[r2SCAN+rVV10] Tl2OsBr2Cl4 (C2/m): absolute value of the spin moment μS at the Os site (SOC included) = 1.04 μ_B
[MACE-MPA-0 (machine-learned potential)] Cd3Rh2 (P-3m1): modulus of rigidity (Hill average) = 24.50 GPa, VRH Young's modulus = 67.21 GPa, C11 = 129.7 GPa, C12 = 87.84 GPa, C13 = 44.26 GPa, C33 = 172.4 GPa
[MS2] PdCa2Se (R-3m): calculated band gap Eg = 0.3 eV
[r2SCAN] IrSiS (P21/c): energy spacing of the two uppermost valence bands = 0.00 eV
[r2SCAN] PtLa3Si2 (Pnma): La 5d PDOS per atom integrated over occupied states = 2.1, DOS-weighted average of E − EF over occupied La 5d states = -2.09 eV, La 4f PDOS per atom integrated over occupied states = 0.2, DOS-weighted average of E − EF over occupied La 4f states = -1.63 eV, Pt 5d PDOS per atom integrated over occupied states = 8.8, DOS-weighted average of E − EF over occupied Pt 5d states = -3.82 eV
[r2SCAN shifted to the HSE06 gap] CsEu(SeO4)2 (R-3): n∞ = 1.63, high-frequency dielectric constant ε∞ = 2.67, refractive index at 589 nm = 1.66, long-wavelength Δn = 0.026, optical birefringence at 589 nm = 0.033, Abbe number = 28
[r2SCAN + SOC] ZrCuLiS3 (P21/m): bandgap (r2SCAN, SOC included) = 0.59 eV
[r2SCAN+rVV10] Ru2Rb4OCl10 (I4/mmm): ΔE_hull = 7 meV atom⁻¹, crystal binding energy relative to isolated atoms = 3.55 eV atom⁻¹, ρ_calc = 3.37 g/cm3